Simulation summary

Task: estimate the r²SCAN+U result for FeNa2O12P3Sn (#5).
Answer: sizes of spin moments (with spin-orbit coupling, Fe) 4.00 μB

Task: estimate the r²SCAN+U result for K4MoO12U3 (#139).
Answer: sizes of spin moments (with spin-orbit coupling, Mo) 1.78 μB and net spin moment (with spin-orbit coupling) 3.93 μB per formula unit

Task: estimate the r²SCAN+rVV10 result for KCmNb6Cl18 (R3).
Answer: sizes of spin moments (with spin-orbit coupling, Cm) 6.49 μB and net spin moment (with spin-orbit coupling) 6.83 μB per formula unit

Task: estimate the r²SCAN result for FeIrNbRu (#47).
Answer: sizes of spin moments (with spin-orbit coupling, Fe) 2.91 μB

Task: estimate the r²SCAN result for titanium monoantimonide (#194).
Answer: sizes of spin moments (with spin-orbit coupling, Ti) 0.57 μB

Task: estimate the r²SCAN result for Au5Sc4Ti (#123).
Answer: sizes of spin moments (with spin-orbit coupling, Ti) 1.02 μB and net spin moment (with spin-orbit coupling) 1.46 μB per formula unit

Task: estimate the r²SCAN+U result for FeIn2O8Pu (#65).
Answer: sizes of spin moments (with spin-orbit coupling, Fe) 3.89 μB and sizes of spin moments (with spin-orbit coupling, Pu) 1.19 μB

Q: What does r²SCAN+rVV10 give for CaCl6InPu (#163)?
A: The sizes of spin moments (with spin-orbit coupling, Pu) is 4.55 μB and the net spin moment (with spin-orbit coupling) is 4.86 μB per formula unit.